monoclinic Au1 Ce1 Se2 Sr1 Te1 [C2/m] by r2SCAN+rVV10 => total magnetic moment 0.00 μB per formula unit